We ran r²SCAN on Cs2SrCaAs2 in P-4m2 and found that its unit cell volume is 236.0 Å³ and its number of atoms in the cell is 6.
We ran SOGGA on Li1 S2 Y1 in P-3m1 and found that its unit cell volume (Z = 1) is 78.72 Å³.
When In2GaP2Sb in P3m1 is calculated with HSE06, the unit cell volume (Z = 1) is 161.0 Å³.
We ran PBEsol on Pd1 Sb1 in F-43m and found that its unit cell volume is 206.9 Å³ and its number of atoms in the cell is 8.